First-principles data

| Formula | Symmetry | Theory | Shear elastic modulus [GPa] | E [GPa] | Poisson's coefficient ν | Theoretical density [g/cm3] | Modulus of hydrostatic compression [GPa] | A^U |
|---|---|---|---|---|---|---|---|---|
| WV$_{4}$Nb | F$\bar{4}$3m | r2SCAN | 85.6 | 228 | 0.33 | 9.14 | 225 | 0.00 |